{"formula": "MgCdZnO3", "sg": "P3m1", "xc": "MACE-MPA-0 (machine-learned potential)", "cell volume V [Å³]": 82.59, "number of atoms in the cell": 6, "volume per atom [Å³]": 13.77}
{"formula": "NbAs2", "sg": "C2/m", "xc": "DFT (r2SCAN)", "unit-cell volume (12 atoms) [Å³]": 218.3}
{"formula": "intermetallic Hf2IrPd", "sg": "Fm-3m, no. 225", "xc": "DFT (r2SCAN)", "cell volume (Z = 4) [Å³]": 283.2}
{"formula": "Cu3PS4", "sg": "Pmn21", "xc": "DFT (PBEsol)", "unit-cell volume [Å³]": 267.6, "number of atoms in the cell": 16, "volume per atom [Å³]": 16.73}
{"formula": "alpha-Ca", "xc": "PW91", "unit-cell volume [Å³]": 167.1, "number of atoms in the cell": 4}
{"formula": "B1 InAs", "xc": "DFT (PBE)", "cell volume V (8 atoms) [Å³]": 190.2}
{"formula": "intermetallic NbCo2Cu3Al2", "sg": "P3m1, no. 156", "xc": "DFT (PBEsol)", "volume of the conventional unit cell [Å³]": 104.4, "number of formula units Z": 1}
{"formula": "intermetallic Ti3Nb2Al2", "sg": "R-3m, no. 166", "xc": "PET-OMat-S (machine-learned potential)", "unit cell volume (hexagonal axes, 21 atoms) [Å³]": 360.2}
{"formula": "MgTe (magnesium telluride)", "sg": "P3m1, no. 156", "xc": "DFT (PBEsol)", "unit cell volume (20 atoms) [Å³]": 667.4}
{"formula": "intermetallic YPdIn", "sg": "P-62m, no. 189", "xc": "r2SCAN+rVV10+SOC", "cell volume (9 atoms) [Å³]": 193.1}
{"formula": "intermetallic YRh2", "sg": "Fd-3m, no. 227", "xc": "PBE0", "volume of the conventional unit cell [Å³]": 417.1, "number of atoms in the cell": 24}
{"formula": "intermetallic Sc3Pd2Cu", "sg": "P-3m1, no. 164", "xc": "MACE-MPA-0 (machine-learned potential)", "volume of the unit cell [Å³]": 215.2, "number of formula units Z": 2, "volume per atom [Å³]": 17.94}
{"formula": "BaLaHOF2", "sg": "R-3m", "xc": "r2SCAN+rVV10", "unit cell volume (hexagonal axes) [Å³]": 626.8, "number of formula units Z": 6, "volume per atom [Å³]": 17.41}
{"formula": "Ti2PtNiSi2", "sg": "R3m", "xc": "DFT (PBEsol)", "unit cell volume (hexagonal axes) [Å³]": 275.9, "number of atoms in the cell": 18}
{"formula": "L10 CoNi", "xc": "MEAM (force field)", "cell volume V [Å³]": 22.03, "number of atoms in the cell": 2}
{"formula": "intermetallic ScNbSn", "sg": "I4/mmm, no. 139", "xc": "DFT (r2SCAN)", "cell volume V (12 atoms) [Å³]": 259.0, "volume per atom [Å³]": 21.58}